{"compound": "MoTa2W3", "space_group": "Cmm2", "method": "HISS+SOC", "volume of the conventional unit cell [Å³]": 196.4, "number of atoms in the cell": 12, "volume per atom [Å³]": 16.36}
{"compound": "CsBSe₂", "space_group": "No. 15", "method": "r2SCAN meta-GGA", "volume of the conventional unit cell [Å³]": 479.5, "number of atoms in the cell": 16}
{"compound": "yttrium scandium aluminum oxide (YScAl₂O₆)", "space_group": "No. 14", "method": "r2SCAN meta-GGA", "volume of the conventional unit cell [Å³]": 229.5, "number of atoms in the cell": 20}
{"compound": "tin silicide (Sn₅Si₃)", "space_group": "No. 6", "method": "DFT (PBEsol)", "volume of the conventional unit cell [Å³]": 229.9, "number of atoms in the cell": 8}
{"compound": "C₄H₁₄B₅NO₁₁", "space_group": "No. 2", "method": "r²SCAN+rVV10", "volume of the conventional unit cell [Å³]": 611.8, "number of formula units Z": 2}
{"compound": "B1 ZrN", "method": "PET-OMat-S (machine-learned potential)", "volume of the conventional unit cell (8 atoms) [Å³]": 97.07, "volume per atom [Å³]": 12.13}
{"compound": "lanthanum scandium aluminum nitride (LaSc₂AlN₄)", "space_group": "No. 160", "method": "PET-OMAD-S (machine-learned potential)", "volume of the conventional unit cell (hexagonal axes) [Å³]": 285.0, "number of atoms in the cell": 24}
{"compound": "La₈O₅N₃", "space_group": "No. 166", "method": "r2SCAN meta-GGA", "volume of the conventional unit cell (hexagonal axes, Z = 3) [Å³]": 844.3}
{"compound": "rock-salt InP", "space_group": "Fm-3m", "method": "GFN1-xTB (tight binding)", "volume of the conventional unit cell [Å³]": 160.9, "number of atoms in the cell": 8}
{"compound": "Ga-Al compound GaAl₂", "space_group": "No. 164", "method": "MACE-MPA-0 (machine-learned potential)", "volume of the conventional unit cell (Z = 2) [Å³]": 102.9}
{"compound": "tungsten molybdenum selenide (WMoSe₄)", "space_group": "No. 6", "method": "r²SCAN+rVV10", "volume of the conventional unit cell [Å³]": 124.1, "number of formula units Z": 1, "volume per atom [Å³]": 20.69}
{"compound": "Ti-Pd-Al compound Ti₂PdAl₈", "space_group": "No. 123", "method": "DFT (PBEsol)", "volume of the conventional unit cell [Å³]": 174.6, "number of atoms in the cell": 11}
{"compound": "Sc-Hf-Zr compound ScHfZr₂", "space_group": "No. 123", "method": "HSE06 hybrid DFT", "volume of the conventional unit cell (4 atoms) [Å³]": 93.77}
{"compound": "indium gallium antimonide (In₅GaSb₆)", "space_group": "No. 156", "method": "r2SCAN meta-GGA", "volume of the conventional unit cell (Z = 1) [Å³]": 410.6}
{"compound": "rubidium molybdenum telluride (RbMo₃Te₃)", "space_group": "No. 176", "method": "r2SCAN meta-GGA", "volume of the conventional unit cell (Z = 2) [Å³]": 401.9}
{"compound": "Mg-V-Rh compound MgVRh₂", "space_group": "No. 123", "method": "PET-OMat-S (machine-learned potential)", "volume of the conventional unit cell [Å³]": 58.32, "number of atoms in the cell": 4}
{"compound": "C₆H₁₄CuN₄O₁₂", "space_group": "No. 2", "method": "r²SCAN+D3(BJ)", "volume of the conventional unit cell [Å³]": 323.2, "number of formula units Z": 1}
{"compound": "Pt5PbSn", "space_group": "P4/mmm", "method": "r2SCAN meta-GGA", "volume of the conventional unit cell (7 atoms) [Å³]": 126.2}
{"compound": "Ag-Cu compound Ag₇Cu₃", "space_group": "No. 99", "method": "r2SCAN meta-GGA", "volume of the conventional unit cell [Å³]": 155.3, "number of formula units Z": 1}
{"compound": "strontium titanium niobium oxide (Sr₂TiNbO₆)", "space_group": "No. 87", "method": "SevenNet-l3i5 (machine-learned potential)", "volume of the conventional unit cell [Å³]": 258.1, "number of formula units Z": 2, "volume per atom [Å³]": 12.90}
{"compound": "SrTaNO2", "space_group": "Ama2", "method": "PET-MAD-S 1.6 (machine-learned potential)", "volume of the conventional unit cell (40 atoms) [Å³]": 522.7, "volume per atom [Å³]": 13.07}
{"compound": "thallium manganese bromide (TlMnBr₃)", "space_group": "No. 63", "method": "r²SCAN+U+rVV10", "volume of the conventional unit cell [Å³]": 564.4, "number of atoms in the cell": 20}
{"compound": "La-Ir-Cu compound La₄Ir₃Cu", "space_group": "No. 25", "method": "DFT (PBEsol)", "volume of the conventional unit cell (Z = 1) [Å³]": 186.1, "volume per atom [Å³]": 23.26}
{"compound": "Li₉Sb₂As", "space_group": "No. 71", "method": "PBEsol+D3(BJ)", "volume of the conventional unit cell [Å³]": 362.0, "number of atoms in the cell": 24}